* Al7BN8 (space group Cm): r²SCAN largest Pockels coefficient 2.32 pm/V, largest n3r 21.6 pm/V, largest n3r over the permittivity along the field 2.26 pm/V
* monoclinic barium gadolinium fluoride (space group C2/c, #15), at a temperature of 300 K: r²SCAN lattice thermal conductivity (a) 2.4 W/(m K), lattice thermal conductivity (b) 1.4 W/(m K), lattice thermal conductivity (c) 2.2 W/(m K)
* delafossite-type copper tantalum nitride: r2SCAN + spin-orbit coupling (remark: The undoped crystal's own electrons and holes change the coefficient by 10 μV/K or more up to 10¹⁸ per cm³ at 600 K and up to 10¹⁹ at 900 K, and the second set's often at heavier doping and lower temperature too. Those values hang on the gap, and on giving electrons and holes the same relaxation time. r2SCAN usually makes a gap too narrow. HSE06 gives these bands a gap of 1.45 eV) undoped Seebeck coefficient with scattering by density of states (600 K) 478 μV/K, undoped Seebeck coefficient with scattering by density of states (900 K) 258 μV/K
* triclinic C10H14N3O8P (space group P-1, #2): r2SCAN+rVV10 formation energy -0.26 eV per atom
* monoclinic Os8NbTa (space group Pm, #6): r²SCAN formation energy -0.08 eV per atom
* tetragonal NbSnScO6 (space group P4_2nm, #102), at a temperature of 300 K: r²SCAN median free path (heat carriers) 43 nm, median speed (heat carriers) 3.9 km/s, median lifetime (heat carriers) 11 ps
* monoclinic Na3Rb2Br5 (space group C2/m, #12): r2SCAN+rVV10 electron density of states mass 0.36 m_e, effective density of conduction states at 300 K 5.5e+18 per cm³, distance to the next conduction band 1.72 eV, hole mass 2.5 m_e, hole density of states mass 3.3 m_e, effective density of valence states at 300 K 1.5e+20 per cm³
* tetragonal Ti2Zr2AsSb (space group I4mm, #107): r2SCAN+SOC formation energy -0.90 eV per atom
* monoclinic HgCd2Se3 (space group Cc, #9): PBEsol lowest optical phonon at the zone centre (negative if imaginary) 25.20 cm⁻¹
* U(C2O4)2·2H2O (space group C2/c): r2SCAN+rVV10 nearest neighbours (H–O) 0.97 Å, nearest neighbours (C–O) 1.25 Å, nearest neighbours (U–O) 2.37 Å
* tetragonal SnMn2Se4 (space group I-42m, #121): r²SCAN volume 27.5 Å³ per atom
* orthorhombic GaCu5Pd6 (space group Cmmm, #65): r²SCAN states at the Fermi level per eV per atom of its element (Pd 4d) 0.14, states at the Fermi level per eV per atom of its element (Cu 3d) 0.14, states at the Fermi level per eV per atom of its element (Ga 4s) 0.064, states at the Fermi level per eV per atom of its element (Ga 4p) 0.28
* α-Al8Cr5, Si_Al (next to 9 Al and 3 Cr), substitution level 1/16: PBEsol+DMFT largest lasting moment of a d shell in the paramagnet 1.916 μB, largest instantaneous moment of a d shell 2.717 μB
* orthorhombic AlMnSr2O5 (space group Ima2, #46): r2SCAN+U mean phonon frequency (Sr) 149 cm-1, mean phonon frequency (Mn) 266 cm-1, mean phonon frequency (Al) 482 cm-1, mean phonon frequency (O) 410 cm-1
* cubic Mn4LaP12 (space group Im-3, #204): r²SCAN field gradient Vzz (La) 0.00 ×10²¹ V/m², field gradient Vzz (Mn) -2.44 ×10²¹ V/m², field gradient's asymmetry (Mn) 0.00, quadrupole coupling size (Mn) 19.5 MHz, highest NQR line (Mn) 5.84 MHz, field gradient Vzz (P) -6.60 ×10²¹ V/m²
* orthorhombic GaY4S2 (space group Cmcm, #63): r²SCAN resistivity times mean free path along worst axis 58.6 ×10⁻¹⁶ Ω m², spin polarisation of current 10 %